DFT results

## Ta2Co3Rh3 in Pmmm
r2SCAN with spin–orbit coupling results
spin magnetisation: 0.37 T

## Nb3CrMn2 in P4/mmm
r2SCAN with spin–orbit coupling results
spin magnetisation: 0.10 T

## V2CrNi9 in P4/mmm
r2SCAN with spin–orbit coupling results
spin magnetisation: 0.38 T

## CaMg3Ni8 in R3m
r2SCAN with spin–orbit coupling results
spin magnetisation: 0.18 T

## Fe4Co3Ir in P4/mmm
r2SCAN with spin–orbit coupling results
spin magnetisation: 2.28 T

## Zr3Co8Au in P3m1
r2SCAN with spin–orbit coupling results
spin magnetisation: 0.73 T

## SrRh2Cu in R3m
r2SCAN with spin–orbit coupling results
spin magnetisation: 0.13 T

## FeCo3 in P4/mmm
r2SCAN with spin–orbit coupling results
spin magnetisation: 2.17 T

## Hf2CoAl3 in P63/mmc
r2SCAN with spin–orbit coupling results
spin magnetisation: 0.20 T

## Nb2MoCo in P4/mmm
r2SCAN with spin–orbit coupling results
spin magnetisation: 0.24 T

## CuMnS2 in I-42d
r2SCAN with spin–orbit coupling results
spin magnetisation: 0.62 T

## MnPdPt4As in P4/mmm
r2SCAN with spin–orbit coupling results
spin magnetisation: 0.50 T

## VNiPt2 in P4/mmm
r2SCAN with spin–orbit coupling results
spin magnetisation: 0.25 T

## Ni4Rh3Cu in I4/mmm
r2SCAN with spin–orbit coupling results
spin magnetisation: 0.76 T

## NiPt2Ag in R-3m
r2SCAN with spin–orbit coupling results
spin magnetisation: 0.26 T

## MnNi15Zn4 in P4/mmm
r2SCAN with spin–orbit coupling results
spin magnetisation: 0.56 T